Computed values

| crystal | space group | system | theory | remark | result |
|---|---|---|---|---|---|
| ZrTiO4 | P2/c | interstitial H | DD-RSH-CAM | - | (+/0) donor level above the valence band 4.16 eV; (0/−) acceptor level above the valence band 5.25 eV |
| wurtzite aluminum nitride | - | C substituting for Al (CAl) | DD-RSH-CAM | - | (+/0) donor level above the valence band 4.53 eV; (+/0) donor level below the conduction band 1.94 eV; (0/−) acceptor level above the valence band 4.80 eV; (0/−) acceptor level below the conduction band 1.67 eV |
| hexagonal lanthanum fluoride selenide | P63/mmc | La vacancy (VLa) | HSE06 | - | (2+/+) double donor level above the valence band 0.05 eV; (2+/+) double donor level below the conduction band 2.58 eV; (+/3−) transition level above the valence band 1.13 eV; (+/3−) transition level below the conduction band 1.49 eV |
| BaIn2O4 | P21/c | La on Ba's site, site 4e at 0.25 0.74 0.31 | HSE06 | - | (+/0) donor level above the valence band 2.78 eV; (+/0) donor level below the conduction band 0.00 eV |
| monoclinic Cu3GaAl2Se6 (copper gallium aluminum selenide) | C2 | Al vacancy (VAl), Wyckoff position 2a (0, 0.5, 0) | r²SCAN with HSE06 band edges | further charges may be stable | (2−/3−) triple acceptor level above the valence band 0.85 eV; (2−/3−) triple acceptor level below the conduction band 1.07 eV |
| hexagonal lanthana | P-3m1 | Si-Ge pair (SiLa–GeLa) | HSE06 | - | (2+/0) transition level above the valence band 3.01 eV; (2+/0) transition level below the conduction band 2.30 eV; (0/2−) transition level above the valence band 4.48 eV; (0/2−) transition level below the conduction band 0.83 eV |
| 4H-silicon carbide | - | F-Mg pair (F_i–Mg_Si) | r2SCAN | - | (+/0) donor level above the valence band 0.21 eV; (0/−) acceptor level above the valence band 0.81 eV; (−/3−) transition level above the valence band 1.84 eV |
| 2H-MoS2 | P63/mmc | O on S's site next to a vacancy of S | HSE06 | - | (0/−) acceptor level above the valence band 0.78 eV; (0/−) acceptor level below the conduction band 0.65 eV |
| rutile stannic oxide | P42/mnm | Zn-F pair (ZnSn–FO) | PBE0 | - | (+/0) donor level above the valence band 0.89 eV; (0/−) acceptor level above the valence band 1.36 eV |
| LaRhO3 | Pnma | N on O's site, site 8d at 0.2 0.55 0.7 | HSE06 | - | (0/−) acceptor level above the valence band 1.37 eV; (0/−) acceptor level below the conduction band 0.76 eV |
| monoclinic Ba3Sn2P4 (barium tin phosphide) | P21/c | P vacancy (VP), on the 4e position, fractional coordinates 0.07, 0.68, 0.2 | r²SCAN+rVV10 with HSE06 band edges | further charges may be stable | (+/0) donor level above the valence band 1.33 eV; (+/0) donor level below the conduction band 0.02 eV |
| a-Si33.33O66.67 (at.%) | - | Re substituting for Si (ReSi), arithmetic mean over sites | r2SCAN | the same calculation in HSE06 failed its lab check; a learned potential made the glass | (2+/+) double donor level above the valence band 0.52 eV; (+/0) donor level above the valence band 2.81 eV; (0/−) acceptor level above the valence band 4.60 eV |
| stannite Cu2BeSnS4 | - | Be vacancy (VBe) | r²SCAN with HSE06 band edges | further charges may be stable | (−/2−) double acceptor level above the valence band 1.01 eV; (−/2−) double acceptor level below the conduction band 0.14 eV |
| InGa3O6 | P-1 | Si on Ga's site, site 2i at 0.11 0.17 0.71 | r²SCAN with HSE06 band edges | further charges may be stable | (+/0) donor level above the valence band 3.73 eV; (+/0) donor level below the conduction band 0.03 eV |
| ferroelectric orthorhombic hafnia | - | Zr-Ta pair (ZrHf–TaHf) | HSE06 | some electrons of Ta_Hf–Zr_Hf(-4) may be the host's own | (3−/4−) transition level above the valence band 5.48 eV; (3−/4−) transition level below the conduction band 0.60 eV |
| sphene (calcium titanium silicate) | C2/c | Li substituting for Ca (LiCa) | HSE06 | - | (0/−) acceptor level above the valence band 1.20 eV; (0/−) acceptor level below the conduction band 3.49 eV |
| BeSnAsP | I212121 | Li on Be's site | r²SCAN with HSE06 band edges | - | (0/−) acceptor level above the valence band 0.03 eV; (0/−) acceptor level below the conduction band 1.35 eV |
| tetragonal BeGeN2 | I-42d | interstitial Ge (Ge_i) | r²SCAN with HSE06 band edges | - | (3+/2+) triple donor level above the valence band 3.10 eV; (3+/2+) triple donor level below the conduction band 1.36 eV; (2+/0) transition level above the valence band 3.28 eV; (2+/0) transition level below the conduction band 1.18 eV |
| K4BeP2 | R-3m | Be vacancy | HSE06 | - | (2+/+) double donor level above the valence band 0.19 eV; (2+/+) double donor level below the conduction band 1.70 eV; (+/0) donor level above the valence band 1.08 eV; (+/0) donor level below the conduction band 0.80 eV |
| chalcopyrite BeGeP2 | - | C substituting for P (CP) | r²SCAN with HSE06 band edges | - | (0/−) acceptor level above the valence band 0.06 eV; (0/−) acceptor level below the conduction band 1.56 eV |
| Mg2In2Se5 | P-3m1 | Se on In's site | HSE06 | - | (+/0) donor level above the valence band 0.39 eV; (+/0) donor level below the conduction band 1.06 eV; (0/−) acceptor level above the valence band 0.61 eV; (0/−) acceptor level below the conduction band 0.83 eV |
| tetragonal LiGeBO4 | I-4 | Li vacancy (VLi) | r²SCAN with HSE06 band edges | further charges may be stable | (0/−) acceptor level above the valence band 1.90 eV; (0/−) acceptor level below the conduction band 4.89 eV |
| theta-aluminum oxide | C2/m | vacancy-Mg pair (VAl–MgAl) | r2SCAN | Mg_Al–v_Al(-3) may not be converged; Mg_Al–v_Al can rearrange into a lower defect | (2−/3−) triple acceptor level above the valence band 1.43 eV |
| orthorhombic SrCa3Ge2 (strontium calcium germanide) | Pmc21 | Sr vacancy (VSr) | r²SCAN with HSE06 band edges | further charges may be stable | (+/2−) transition level above the valence band 0.05 eV; (+/2−) transition level below the conduction band 0.76 eV |